First-principles data

Sc3Zr4Ti (Pmm2) was studied in r²SCAN, where its total spin moment equals 0.00 μB per formula unit.
Within HSE06, Mg3WO6 (R-3) is found to have a total spin moment of 0.00 μB per formula unit.
Within r²SCAN+rVV10, AgS$_4$SiTlZn (I-4) is found to have a total spin moment of 0.00 μB per formula unit.
Hf$_3$P$_4$Sc (Pm-3m) was studied in r²SCAN+rVV10, where its total spin moment equals 0.00 μB per formula unit.
BaRb$_2$S$_2$ (P-3m1) was studied in r²SCAN, where its total spin moment equals 0.00 μB per formula unit.
AgLi$_5$Nb$_4$O$_8$ (R-3m) was studied in r²SCAN, where its total spin moment equals 0.00 μB per formula unit.
tetragonal GaMn$_3$ was studied in r²SCAN, where its total spin moment equals 2.01 μB per formula unit.
Cu$_3$VY$_2$ (R-3m) was studied in HSE12s (remark: another spin order may be lower), where its total spin moment equals 4.32 μB per formula unit.